crystal, space group, theory, cell volume (8 atoms) [Å³], volume per atom [Å³]
TiNbCuAl5, P4/mmm, PBEsol, 122.6, 15.32